Simulation summary

pseudowollastonite-type strontium metasilicate was studied in r2SCAN meta-GGA, where its volume of the conventional unit cell equals 894.0 Å³ and its number of atoms in the cell equals 60.